Calculated properties

Crystal & Space group & Case & Theory & Remark & Result \\
\hline
Be2Zn3S3Se2 & R3m & - & r2SCAN & - & harmonic average of the effective mass of holes over crystal directions 0.487 m₀ \\
Mg2MnCl6 & C2/m & sheet, 1 layer & rVV10 & - & harmonic average of the effective mass of holes over crystal directions 1.802 m₀; largest on-site spin moment 4.484 μB \\
SrIn2O4 & C2/m & - & LDA & - & harmonic average of the effective mass of holes over crystal directions 1.564 m₀ \\
K3Tl2InO6 & C2/m & - & PBEsol & doubtful & harmonic average of the effective mass of holes over crystal directions 1.174 m₀ \\
Pb2ZnSeS2 & C2/c & - & PBEsol & doubtful & harmonic average of the effective mass of holes over crystal directions 0.329 m₀ \\
Ti2RuNiBi2 & I-42d & on the lattice of Ti2RuNiSb2 & BLYP & - & harmonic average of the effective mass of holes over crystal directions 0.701 m₀ \\
BaCaY4O8 & F-43m & - & PBEsol & - & harmonic average of the effective mass of holes over crystal directions 1.759 m₀; arithmetic mean of the Voigt and Reuss shear moduli 39.26 GPa; modulus of elasticity (Hill average) 105.8 GPa; c11 151.7 GPa; c12 97.90 GPa \\
Cs2AcLaTeS3 & Pm & - & mBJ & doubtful & harmonic average of the effective mass of holes over crystal directions 0.945 m₀ \\
TaIrSi & F-43m & - & LDA & doubtful & harmonic average of the effective mass of holes over crystal directions 0.673 m₀ \\
RbIBr2 & R-3m & - & AM05 & - & harmonic average of the effective mass of holes over crystal directions 1.225 m₀; arithmetic mean of the Voigt and Reuss shear moduli 4.08 GPa; modulus of elasticity (Hill average) 10.93 GPa; c11 20.81 GPa; c12 11.12 GPa \\
C14Cl8S2 & P21/c & - & rVV10 & - & harmonic average of the effective mass of holes over crystal directions 1.906 m₀ \\
CO2-III & Cmce & at 2 GPa & r2SCAN+rVV10 & - & harmonic average of the effective mass of holes over crystal directions 2.224 m₀ \\
La6N2O2SeS3 & Cm & - & r2SCAN & doubtful & harmonic average of the effective mass of holes over crystal directions 2.807 m₀ \\
In5AlP6 & Pm & +2.25% biaxial strain in the (010) plane, other dimensions held & GLLB-SC & - & harmonic average of the effective mass of holes over crystal directions 0.209 m₀ \\
Rb3AgI4 & Cmmm & - & r2SCAN & doubtful & harmonic average of the effective mass of holes over crystal directions 2.376 m₀ \\
C16H22S8 & P-1 & - & PBEsol+D3(BJ) & doubtful & harmonic average of the effective mass of holes over crystal directions 5.980 m₀ \\